With r2SCAN, we obtain for GdAgTe2 (space group P-421m, tetragonal) a volume of 31 Å³/atom.